Simulation summary

- Y2AuIn (P4/mmm): r²SCAN volume of the unit cell 99.49 Å³, number of atoms in the cell 4
- SrAlGaSe4 (Ama2): r²SCAN unit cell volume 760.1 Å³, number of formula units Z 4
- CsGdSeS (P2/m): SevenNet-l3i5+D3(BJ) (machine-learned potential) unit cell volume (Z = 2) 246.1 Å³, volume per atom 30.77 Å³
- TaMnPt6 (P4/mmm): GGA-PBEsol cell volume (Z = 1) 120.1 Å³